Task: estimate the PBE+D3(BJ) result for monoclinic Ag1 Cl4 Sb1 [C2/m].
Answer: cell volume 321.8 Å³ and number of atoms in the cell 12

Q: What does r2SCAN give for monoclinic As1 Ca2 Cu1 Ge1 Sn1 [P2₁/m]?
A: The cell volume V (12 atoms) is 298.0 Å³.

Task: estimate the Stillinger-Weber (force field) result for trigonal Cd1 Hg1 Te3 Zn1 [P3m1].
Answer: unit-cell volume 191.1 Å³, number of atoms in the cell 6 and volume per atom 31.85 Å³

Task: estimate the rev-vdW-DF2 result for 1T-HfTe2 [P-3m1].
Answer: unit cell volume (3 atoms) 89.70 Å³ and volume per atom 29.90 Å³